Computed values

trigonal Bi8 Cs1 O1 Ru2 Ti18 (P-3m1, No. 164) | r2SCAN+rVV10 (remark: the magnetic order is undecided) | magnetic moment per formula unit: 0.00 μB
BaPd2Sn (Pnma) | r2SCAN+rVV10 | magnetic moment per formula unit: 0.00 μB
CoSO (P3m1) | PBE+D3(BJ) | magnetic moment per formula unit: 0.20 μB
monoclinic lithium nickel iron oxide Li5Ni4FeO10 (C2/m, No. 12) | r2SCAN+U | magnetic moment per formula unit: 9.0 μB